First-principles data

1. sodium calcium cadmium phosphide NaCaCdP in F-43m: HSEsol unit cell volume 361.6 Å³, number of atoms in the cell 16
2. AsSmTe in Pnma: HSE06+D3 unit cell volume (12 atoms) 296.6 Å³
3. GaSeBr in P3m1: r²SCAN+D4 cell volume (Z = 1) 82.59 Å³
4. Sn3ZnS4 in R-3m: PBEsol unit-cell volume (hexagonal axes, Z = 3) 518.4 Å³, volume per atom 21.60 Å³
5. Ga2NP in P3m1: rev-vdW-DF2 volume of the unit cell (Z = 3) 181.9 Å³
6. rock-salt CaSe: PBE cell volume (Z = 4) 211.5 Å³, volume per atom 26.44 Å³
7. AsHf2SiTe2 in P-4m2: LDA conventional cell volume 129.4 Å³, number of formula units Z 1
8. Ca2NiPd3Sb4 in P-4m2: r2SCAN conventional cell volume 220.5 Å³, number of formula units Z 1
9. WO3 in P4/nmm: PBE conventional cell volume (Z = 2) 114.7 Å³
10. BrSbSe in P63mc: r²SCAN+D3(BJ) unit cell volume (6 atoms) 179.1 Å³
11. F8SiSr2 in C2/m: PET-MAD-S 1.6 (machine-learned potential) cell volume V (Z = 2) 310.9 Å³
12. SrLa2Cu4Ag2 intermetallic in Amm2: r2SCAN volume of the conventional unit cell (18 atoms) 406.4 Å³, volume per atom 22.58 Å³
13. scandium zinc aluminum oxide ScZnAlO4 in R3m: r2SCAN volume of the conventional unit cell (hexagonal axes) 226.4 Å³, number of formula units Z 3, volume per atom 10.78 Å³
14. Fe4Co5Ga in P63/mmc: r2SCAN volume of the unit cell (20 atoms) 235.4 Å³
15. olivine FeLiO4P: AM05 volume of the unit cell 288.4 Å³, number of atoms in the cell 28, volume per atom 10.30 Å³
16. NiCu6Sn in Pmmn: r2SCAN unit cell volume 199.2 Å³, number of formula units Z 2
17. zirconium hafnium boride ZrHf2B6 in P6/mmm: r2SCAN volume of the conventional unit cell (9 atoms) 90.00 Å³
18. strontium copper arsenide Sr3Cu4As4 in Immm: r2SCAN cell volume 434.9 Å³, number of atoms in the cell 22
19. potassium gold fluoride KAuF2 in I41/amd: r2SCAN unit cell volume (16 atoms) 315.4 Å³
20. sodium calcium chromium fluoride NaCaCrF6 in P312: r²SCAN+U volume of the conventional unit cell (9 atoms) 119.9 Å³, volume per atom 13.32 Å³
21. Cr3Si-type PtTi3: r2SCAN unit cell volume (8 atoms) 127.6 Å³
22. Au7CoCu2O2Pt in P3m1: r²SCAN+rVV10 unit-cell volume 186.8 Å³, number of atoms in the cell 13
23. magnesium oxide MgO: LDA unit cell volume 73.27 Å³, number of formula units Z 4
24. tungsten molybdenum silicide W3MoSi8 in Immm: PET-MAD-S 1.6 (machine-learned potential) cell volume 319.5 Å³, number of atoms in the cell 24
25. TbGd4Tl3 intermetallic in I4/mcm: PBE+U cell volume V 948.5 Å³, number of atoms in the cell 32
26. ScRu4Sn6 intermetallic in I-42m: SevenNet-l3i5 (machine-learned potential) unit cell volume (22 atoms) 467.8 Å³, volume per atom 21.26 Å³
27. LaBi intermetallic in Fm-3m: r2SCAN cell volume (Z = 4) 295.8 Å³
28. FeCo4In5 intermetallic in P4/mmm: PBEsol unit cell volume 147.5 Å³, number of atoms in the cell 10
29. CN3Ti4 in C2/m: PBEsol conventional cell volume (Z = 2) 151.0 Å³
30. lead niobium tin oxide Pb2NbSnO6 in Fm-3m: PBE unit cell volume (40 atoms) 563.9 Å³, volume per atom 14.10 Å³
31. BeO in Cmc21: HSE06 unit cell volume 173.0 Å³, number of atoms in the cell 24, volume per atom 7.210 Å³
32. magnesium scandium tungsten sulfide Mg2ScWS6 in R3: HISS volume of the unit cell (hexagonal axes, Z = 3) 586.2 Å³, volume per atom 19.54 Å³